Simulation summary

When ThCo₂Si₂ (#139) is calculated with r2SCAN, the calculated bandgap is 0.00 eV.

When LiGaSi₂O₆ (#21) is calculated with MACE-MPA-0+D3(BJ) (machine-learned potential), the lowest optical-branch frequency at the BZ center (negative for an imaginary mode) is -54.01 cm⁻¹.

We ran AM05, Reuss's bound, as under hydrostatic pressure on rutile GeO2 (P42/mnm) and found that its K0 is 215 GPa. Measurements on it find a bulk modulus of 250 GPa (rutile type).

We ran r2SCAN on the (111̄) CaCuP₄O₁₂ surface (#15) (terminated by O (out of PO), with a half-occupied layer of P, 3 O, P (out of PO) and O beneath, from the bulk band edges) and found that its conduction band minimum below the vacuum level is 7.03 eV.